O8 S2 Sn1 Tl1 [R-3, #148]
functional: DFT-r2SCAN
V_zz at the Tl nucleus: 6.38 ×10²¹ V/m²
EFG asymmetry parameter η at the Tl site: 0.00
V_zz at the Sn nucleus: -1.37 ×10²¹ V/m²
EFG asymmetry parameter η at the Sn site: 0.00
V_zz at the S nucleus: -2.66 ×10²¹ V/m²
EFG asymmetry parameter η at the S site: 0.00

manganese aluminum [Pm-3m, #221], +2.4% (001) biaxial strain
functional: MN12-SX
density of states within about 0.2 eV of the Fermi energy: 0.322 states/eV per atom
spin polarization near E_F: -34.14 %
maximum local spin moment: 3.428 Bohr magnetons
experiment: unstrained MnAl (τ, P4/mmm): ordered moment = 1.94 μB (for Mn)

Pb1 Se4 Sr3 [Pmmm, #47]
functional: r2SCAN shifted to the HSE06 gap with spin–orbit coupling
calculated blueshift of the absorption onset from the bandgap: 0.05 eV
direct absorption edge (α = 10 μm⁻¹): 2.21 eV
absorption coefficient at 589 nm from direct transitions: 2.2 per μm
theoretical maximum power conversion efficiency of a 0.5 μm thick solar cell from direct absorption: 21.7 %

Ba2VO4 [I4/mmm]
functional: PET-OMat-S (machine-learned potential)
polycrystalline shear modulus in the Voigt-Reuss-Hill approximation: 45.96 GPa
Hill-averaged Young's modulus: 117.6 GPa
C11: 159.9 GPa
C12: 57.46 GPa
C13: 55.13 GPa
C33: 146.8 GPa

Ni8 Ti1 Y3 [R3m, #160]
functional: DFT-r2SCAN
V/N: 14.4 A^3/atom

Li1 O4 Rb2 V1 [Cmc21, #36]
functional: DFT-r2SCAN
mean onsite force constant of the rubidium atoms: 37 N/m
mean onsite force constant of the lithium atoms: 87 N/m
mean onsite force constant of the vanadium atoms: 834 N/m
mean onsite force constant of the oxygen atoms: 224 N/m

I1 S4 Ti2 Y1 [P4/mmm, #123], -3% (001) biaxial strain
functional: LAK
density of states within about 0.2 eV of the Fermi energy: 0.699 states/eV per atom

Au1 Na3 O1 [Pm-3m, #221]
functional: WC
hole effective mass (harmonic mean over directions): 0.578 m_e

Mn1 Ru2 V3 [P4/mmm, #123]
functional: DFT-r2SCAN
net magnetic moment μ: 0.16 μB per atom

Ba1 Cr2 P2 [I4/mmm, #139]
functional: DFT-r2SCAN
remark: metallic, and in good metals electrons carry most of the heat
B/G ratio: 1.62
compressional wave velocity: 4.77 km s⁻¹
shear wave velocity: 2.78 km s⁻¹
average speed of sound: 3.08 km s⁻¹
Debye temperature: 335 K
minimum lattice thermal conductivity κ_min: 0.77 W m-1 K-1

K2 La1 S4 U1 [P2/m, #10]
functional: DFT-HSE06
calculated band gap: 0.87 eV

Nb2 Si2 Ta1 [P4/mbm, #127]
functional: DFT-r2SCAN
heat of formation: -0.69 eV per atom

Re1 Ti2 W1(111) surface [Fm-3m, #225]
functional: DFT-PBEsol
surface energy γ: 2.85 J m-2

C10H21ClCuN3Si [P-1, #2]
functional: r2SCAN+rVV10
convex hull distance ΔE_hull: 157 meV atom⁻¹
E_coh: 4.28 eV per atom
crystal density: 1.59 g/cm³

Ru2I3Br3 [Pm]
functional: r2SCAN+rVV10
net magnetic moment μ: 0.00 μB per atom

TaFeNiPt [Pmmm]
functional: DFT-r2SCAN
σ_abs/V for a small spherical nanoparticle in water at λ = 400–700 nm: 9.4 μm²/μm³
σ_abs/V for a small spherical nanoparticle in water at λ = 700–1350 nm: 3.3 μm²/μm³